formula	symmetry	functional	result
Cs6H2ClF3	Cm	HSE06 hybrid DFT	unit cell volume (24 atoms) 766.1 Å³
CaTi2Te5	Cm	r2SCAN meta-GGA	unit-cell volume 4730 Å³; number of atoms in the cell 160